{"compound": "BiAsO3", "space_group": "P21/c, no. 14", "system": "300 K", "method": "r²SCAN+rVV10", "cubic forces at classical thermal displacements percent of harmonic": 15, "four phonon percent of heat carrying phonons scattering": 14, "tunnelling percent of conductivity": 12}
{"compound": "HfMgO3", "space_group": "R-3, no. 148", "method": "DFT (r2SCAN)", "hole mass (in the ab plane) [m_e]": 4.7, "hole mass (along c) [m_e]": 3.9}